We ran r2SCAN on NaCl-type copper(I) chloride and found that its cell volume is 131.2 Å³ and its number of formula units Z is 4.
When Al₃CuCo in I4mm is calculated with PBEsol, the cell volume (Z = 2) is 129.2 Å³.
We ran PBEsol on LuVO4 in P2/c and found that its unit-cell volume (12 atoms) is 129.5 Å³ and its volume per atom is 10.79 Å³.
We ran MACE-MPA-0 (machine-learned potential) on Hf₂N₂O in C2/m and found that its cell volume V is 358.7 Å³, its number of formula units Z is 6 and its volume per atom is 11.96 Å³.
We ran PBEsol on SrPtAs in P213 and found that its volume of the unit cell (12 atoms) is 280.4 Å³ and its volume per atom is 23.37 Å³.
When BeZnSe₂ in Pmn2₁ is calculated with HSEsol, the unit cell volume is 932.2 Å³ and the number of atoms in the cell is 48.
When FeMn₃W₂ in R3̄m is calculated with r2SCAN, the unit cell volume (hexagonal axes, 18 atoms) is 230.9 Å³.
When NiPt₂Rh in P3m1 is calculated with PBE, the unit-cell volume is 57.41 Å³ and the number of formula units Z is 1.